Calculated properties

r2SCAN meta-GGA gives KLi2VS4 (I-42m) a cell volume V of 360.5 Å³, a number of atoms in the cell of 16 and a volume per atom of 22.53 Å³.
r2SCAN meta-GGA gives tetragonal IrPd₈ (I4/mmm) a volume of the unit cell (Z = 2) of 268.4 Å³.
PET-OMat-S (machine-learned potential) predicts that Co2Ni2Si7Ge (Fmm2) has a unit-cell volume of 636.7 Å³ and a number of formula units Z of 4.
r2SCAN meta-GGA gives NaMgHgSb (F-43m) a cell volume V (Z = 4) of 383.8 Å³.
GGA-PBE predicts that hexagonal TmPtSn (P-62m) has a cell volume V (9 atoms) of 193.0 Å³.
r2SCAN meta-GGA gives Mg4ScTi3Rh4Pt4 (P-42m) a cell volume V (Z = 1) of 244.7 Å³.
EAM (force field) gives tetragonal CoAl₃ (P4/mmm) a conventional cell volume of 60.79 Å³ and a number of atoms in the cell of 4.
r2SCAN meta-GGA gives beta-MoGe2 (I4/mmm) a cell volume V of 90.24 Å³ and a number of formula units Z of 2.
PET-OMAD-S (machine-learned potential) gives BaCd2Sb2 (P-3m1) a unit cell volume of 157.1 Å³ and a number of formula units Z of 1.
r2SCAN+D4 gives tetragonal (XeF₅)(BF₄) (P4/n) a unit cell volume (Z = 2) of 303.2 Å³ and a volume per atom of 13.78 Å³.
MACE-MPA-0 (machine-learned potential) gives tetragonal Ba₂SnTiO₆ (P4/mmm) a cell volume (Z = 1) of 138.4 Å³.
MEAM (force field) gives tetragonal Mn₂FeCo₉ (P4/mmm) a unit-cell volume (Z = 1) of 134.6 Å³.
r2SCAN+D3(BJ) gives rhombohedral MoSeTe (R3m) a cell volume (hexagonal axes) of 205.0 Å³ and a number of atoms in the cell of 9.
HISS gives orthorhombic MgPd₅ (Cmmm) a unit cell volume (Z = 2) of 181.3 Å³.
HSE06 hybrid DFT predicts that MgBeSi2As4 (I-4) has a unit cell volume (Z = 2) of 336.7 Å³ and a volume per atom of 21.04 Å³.
r2SCAN meta-GGA gives monoclinic Ca₄TbO(BO₃)₃ (terbium calcium oxyborate) (Cm) a unit cell volume (36 atoms) of 445.7 Å³.